Calculated properties

ScAl7O12 (R-3); r2SCAN; ΔE_f: -3.34 eV atom⁻¹
ordered BeSiP0.5As1.5 (C2); rVV10 (remark: doubtful: it includes the strain energy of another functional's geometry); ΔE_f: -0.23 eV atom⁻¹